Simulation summary

| Compound | Symmetry | Functional | Remark | Result |
|---|---|---|---|---|
| Dy3CuSnS7 | P63 | r2SCAN | 4f levels left out | gap slope with pressure 27.7 meV/GPa; calculated gap slope with log volume -1.80 eV; calculated least direct gap slope with log volume -1.81 eV; hydrostatic bulk modulus 65.1 GPa |
| vacancy-ordered double perovskite Tl2ZrCl6 | Fm-3m | r²SCAN + spin-orbit coupling | - | valence spin splitting 0.00 meV; valence spin splitting coefficient α 0.00 eV Å; conduction split off energy 0.005 eV; conduction spin splitting 0.00 meV; conduction spin splitting coefficient α 0.00 eV Å |